Crystal, Symmetry, Functional, Result
ordered KI0.5Br1.5, #12, WC, volume of the conventional unit cell 495.2 Å³; number of atoms in the cell 12
AsTiV, #129, MACE-MPA-0 (machine-learned potential), volume of the unit cell (Z = 2) 92.45 Å³
BaCuO4Pb, #107, DFT-PBEsol, unit cell volume (Z = 2) 192.2 Å³
Fe3SiTa2, #194, DFT-r2SCAN, unit-cell volume 158.0 Å³; number of formula units Z 2
GeO9V3, #130, r2SCANh, unit-cell volume 725.4 Å³; number of atoms in the cell 52
BeCd2HgTe4, #121, MS2, cell volume 493.5 Å³; number of atoms in the cell 16
In2Al4AsP3Sb2, C2, r2SCAN+D4, cell volume (Z = 2) 599.9 Å³; volume per atom 24.99 Å³
Ta3Ni4, I4/mmm, MACE-MPA-0 (machine-learned potential), unit cell volume 196.2 Å³; number of atoms in the cell 14